First-principles data

mBEEF run on Ta4NbW5 (P4/mmm) finished: unit cell volume = 162.1 Å³, number of formula units Z = 1
PET-OMAD-S (machine-learned potential) run on spinel zinc aluminum selenide finished: unit cell volume = 1175 Å³, number of formula units Z = 8, volume per atom = 20.98 Å³
r²SCAN+rVV10 run on orthorhombic Ba₂H₄Pd (Pnma, #62) finished: unit cell volume = 464.2 Å³, number of atoms in the cell = 28, volume per atom = 16.58 Å³
DFT (LDA) run on beryllonite (sodium beryllium phosphate) finished: unit cell volume = 861.8 Å³, number of formula units Z = 12
DFT-PBE run on rhombohedral Ni₁₇Y₂ (R3̄m, #166) finished: unit cell volume (hexagonal axes) = 719.9 Å³, number of formula units Z = 3
vdW-DF-cx run on β-palladium hydride finished: unit cell volume (8 atoms) = 68.08 Å³, volume per atom = 8.510 Å³
DFT-PBEsol run on rhombohedral C₇GeSi₆ (R3m, #160) finished: unit cell volume (hexagonal axes, 42 atoms) = 443.2 Å³
rVV10 run on C6H18B3Cl6N3Pb3 (R3c) finished: unit cell volume (hexagonal axes, Z = 6) = 3276 Å³
DFT-PBEsol run on orthorhombic barium sulfate (Cmcm, #63) finished: unit cell volume = 399.0 Å³, number of formula units Z = 4
DFT-r2SCAN run on spinel MgO₄Rh₂ (Fd3̄m, #227) finished: unit cell volume = 624.4 Å³, number of formula units Z = 8
r²SCAN+U run on orthorhombic iron oxyhydroxide (Pca2₁, #29) finished: unit cell volume = 133.4 Å³, number of atoms in the cell = 16
rVV10 run on trigonal CSe₂TaV (P3m1, #156) finished: unit cell volume = 83.26 Å³, number of atoms in the cell = 5
DFT-r2SCAN run on Sr2AgF7 (P-1) finished: unit cell volume = 331.6 Å³, number of formula units Z = 2
r²SCAN+rVV10 run on monoclinic Br₅TeThY (Pm, #6) finished: unit cell volume (8 atoms) = 246.8 Å³, volume per atom = 30.85 Å³
DFT-PBE run on RbLiTa2O6 (Amm2) finished: unit cell volume = 262.2 Å³, number of formula units Z = 2
r²SCAN+U+rVV10 run on KMnPO4·H2O (Pmn21) finished: unit cell volume (20 atoms) = 225.4 Å³
DFT-r2SCAN run on cubic Cl₆STl₂ (Fm3̄m, #225) finished: unit cell volume = 930.1 Å³, number of formula units Z = 4
DFT-PBE run on Cr3Pt (Pm-3n) finished: unit cell volume (Z = 2) = 106.5 Å³
r²SCAN+rVV10 run on triclinic Bi₇CrS₄₈Sb₂₄ (P1, #1) finished: unit cell volume = 1994 Å³, number of atoms in the cell = 80
DFT-r2SCAN run on tetragonal In₂SeSn (I4̄2d, #122) finished: unit cell volume (Z = 4) = 530.0 Å³, volume per atom = 33.12 Å³
DFT-r2SCAN run on trigonal Cu₃LaP₂ (P3̄m1, #164) finished: unit cell volume (Z = 1) = 96.14 Å³, volume per atom = 16.02 Å³
DFT-PBEsol run on cubic AgMg₂Ni (Fm3̄m, #225) finished: unit cell volume (Z = 4) = 251.0 Å³
DFT-HSE06 run on orthorhombic HfIrPd (Cmcm, #63) finished: unit cell volume (Z = 4) = 201.9 Å³
DFT-r2SCAN run on orthorhombic MoTi₃ (Cmcm, #63) finished: unit cell volume (16 atoms) = 263.4 Å³, volume per atom = 16.46 Å³
CHGNet 0.3.0 (machine-learned potential) run on rhombohedral InN₄Sc₃ (R3̄m, #166) finished: unit cell volume (hexagonal axes, 24 atoms) = 285.1 Å³
DFT-PBEsol run on monoclinic AsCa₃F₃ (P2₁/m, #11) finished: unit cell volume (Z = 2) = 294.4 Å³
r²SCAN+rVV10 run on CdAlBr4 (P-1) finished: unit cell volume = 370.9 Å³, number of formula units Z = 2
PBE+D3(BJ) run on rock-salt tin monophosphide (Fm3̄m, #225) finished: unit cell volume (8 atoms) = 167.5 Å³
rVV10 run on hexagonal BrMnN (P6̄m2, #187) (remark: not the ground state) finished: unit cell volume (Z = 2) = 112.9 Å³
DFT-HSE06 run on cubic AtH₄N (P4̄3m, #215) finished: unit cell volume (6 atoms) = 88.88 Å³
DFT-r2SCAN run on monoclinic Ir₂SiSr₂ (C2/c, #15) finished: unit cell volume = 447.1 Å³, number of atoms in the cell = 20
DFT-r2SCAN run on rhombohedral La₂Po₃ (R3̄m, #166) finished: unit cell volume (hexagonal axes, 15 atoms) = 654.0 Å³